{"compound": "tetragonal Be₂Am₂SiO₇", "space_group": "No. 113", "method": "r2SCAN meta-GGA", "field gradient Vzz (Be) [×10²¹ V/m²]": -0.43, "field gradient's asymmetry (Be)": 0.64, "quadrupole coupling size (Be) [MHz]": 0.544, "highest NQR line (Be) [MHz]": 0.290, "field gradient Vzz (Si) [×10²¹ V/m²]": 1.00, "field gradient's asymmetry (Si)": 0.00}
{"compound": "rhombohedral Pb₅Mg₂S₅Se₂", "space_group": "No. 160", "method": "DFT (PBEsol)", "formation energy [eV per atom]": -0.75}
{"compound": "TlMg7RhSn15O40", "space_group": "P1", "method": "HSE06 hybrid DFT", "calculated band gap with spin-orbit coupling [eV]": 1.69, "density [g/cm³]": 5.77, "energy above competing phases [meV/atom]": 68}
{"compound": "tetragonal Ra₄AmO₅", "space_group": "No. 79", "method": "r2SCAN meta-GGA", "calculated band gap [eV]": 0.00}
{"compound": "La3Zn3Ge2SbO14", "space_group": "P321", "system": "holes", "method": "HSE06 with spin–orbit coupling", "remark": "The holes are so heavy that they may hop rather than move in bands, which the calculation assumes", "Seebeck coefficient at 300 K (doping 1e+18 per cm³) [μV/K]": 776, "Seebeck coefficient at 300 K (doping 1e+19 per cm³) [μV/K]": 578, "Seebeck coefficient at 300 K (doping 1e+20 per cm³) [μV/K]": 380, "Seebeck coefficient at 300 K (doping 1e+21 per cm³) [μV/K]": 183}
{"compound": "vertical GeI₂/ZrS₃ heterostructure of monolayers", "method": "HSE06 with r2SCAN's spin-orbit shift", "calculated lower sheet's gap [eV]": 2.01, "calculated upper sheet's gap [eV]": 2.66}
{"compound": "HfSi on InGaAs2(001)", "method": "r2SCAN with HSE06 band edges", "remark": "this method failed a lab check: a barrier's change between two contacts on one III–V crystal; this method failed a lab check: a barrier's change between two nitrides or other such compounds on Si or Ge", "hole barrier [eV]": 0.53}
{"compound": "Ag6PaCl12", "space_group": "R-3", "method": "r2SCAN+rVV10", "electrons per atom (filled shells, Ag 4d)": 9.8, "band centre from the Fermi level (filled shells, Ag 4d) [eV]": -2.17, "electrons per atom (filled shells, Pa 6d)": 2.5, "electrons per atom (filled shells, Pa 5f)": 1.6, "band centre from the Fermi level (filled shells, Pa 5f) [eV]": -2.69, "electrons per atom (filled shells, Cl 3p)": 5.4}
{"compound": "monoclinic Ba₅AsI₅", "space_group": "No. 12", "method": "r2SCAN+rVV10", "states at Fermi level with spin-orbit coupling [per eV per atom]": 0.44}
{"compound": "tetragonal Y₂Bi", "space_group": "No. 139", "method": "r2SCAN+rVV10", "interband ε2 (0.5 eV)": 28, "interband ε2 (0.75 eV)": 20, "interband ε2 (1 eV)": 18, "interband ε2 (1.25 eV)": 14, "interband ε2 (1.5 eV)": 11, "interband ε2 (2 eV)": 9.0}
{"compound": "monoclinic Sc₃Pt₄Al₇", "space_group": "No. 12", "method": "r2SCAN meta-GGA", "states at the Fermi level per eV per atom of its element (Sc 3d)": 0.80, "states at the Fermi level per eV per atom of its element (Pt 5d)": 0.18, "states at the Fermi level per eV per atom of its element (Al 3p)": 0.31}
{"compound": "monoclinic Sr₃Ca₃HfO₈", "space_group": "No. 12", "system": "[001] axis strained uniaxially by +2%", "method": "DFT (PBEsol)", "energy relative to the unstrained cell [meV/atom]": 2.694, "uniaxial stress, positive in tension [GPa]": 2.887}
{"compound": "rhombohedral Nb₂AuC", "space_group": "No. 166", "method": "r2SCAN meta-GGA", "electrons per atom (filled shells, Nb 4d)": 4.1, "band centre from the Fermi level (filled shells, Nb 4d) [eV]": -3.21, "electrons per atom (filled shells, Au 5d)": 9.6, "band centre from the Fermi level (filled shells, Au 5d) [eV]": -4.70, "electrons per atom (filled shells, C 2p)": 3.2, "band centre from the Fermi level (filled shells, C 2p) [eV]": -4.69}
{"compound": "orthorhombic Hg₂BeTe₃", "space_group": "No. 36", "system": "electron transport", "method": "HSE06 with spin–orbit coupling", "Seebeck coefficient at 900 K (doping 1e+18 per cm³) [μV/K]": -375, "Seebeck coefficient at 900 K (doping 1e+19 per cm³) [μV/K]": -209, "Seebeck coefficient at 900 K (doping 1e+20 per cm³) [μV/K]": -131}
{"compound": "tetragonal CrPd₈", "space_group": "No. 139", "system": "(001)-layered antiferromagnetic order", "method": "DFT (PBEsol)", "remark": "doubtful", "energy relative to the ferromagnetic start [meV per Cr atom]": -23.21}
{"compound": "orthorhombic Nb₃CuC", "space_group": "No. 63", "method": "r2SCAN meta-GGA", "mean interband ε2 from 800 to 2500 nm": 37}